{"compound": "SrCa2Zn9", "space_group": "R-3m, rhombohedral", "method": "r2SCAN meta-GGA", "distance to the convex hull [meV per atom]": 21, "cohesive energy [eV per atom]": 1.87, "DOS at EF [per eV per atom]": 0.38, "bare electronic specific heat coefficient γ [mJ/(mol K²)]": 10.8, "crystallographic density Dx [g/cm^3]": 5.54}
{"compound": "BaCuSF", "space_group": "P4/nmm", "method": "r2SCAN, quasi-harmonic to first order, at constant pressure, with the electrons' part, if any", "r2SCAN isobaric heat capacity at 300 K [J/(mol K)]": 98.4}
{"compound": "MgV4O10", "space_group": "P-1, triclinic", "method": "r2SCAN+U", "lattice vibrational entropy at 50 K [J/(mol K)]": 10, "lattice vibrational entropy at 100 K [J/(mol K)]": 48, "lattice vibrational entropy at 200 K [J/(mol K)]": 152, "lattice vibrational entropy at 298 K [J/(mol K)]": 246, "lattice vibrational entropy at 600 K [J/(mol K)]": 462, "lattice vibrational entropy at 1000 K [J/(mol K)]": 640}
{"compound": "Si95H5 glass (at.%, ρ = 2.243 g/cm³)", "method": "r2SCAN+rVV10", "remark": "a learned potential made the glass", "phonon entropy Sph (T = 300 K) [k_B per atom]": 2.43, "zero-point energy (ZPE) [meV per atom]": 64.9}